Simulation summary

Task: estimate the r2SCAN meta-GGA result for the (100) surface of tetragonal Cu₅Au₄ [I4/mmm].
Answer: specific surface energy 1.33 J/m²